Calculated properties

Compound	System	Method	Cubic-to-harmonic force ratio in percent at classical thermal displacements	Four-phonon percentage of the total scattering rate of heat-carrying phonons	Percent of lattice heat conduction due to interband phonon tunneling
niobium trisulfide-HP	at 300 K	r2SCAN+rVV10	14	4	3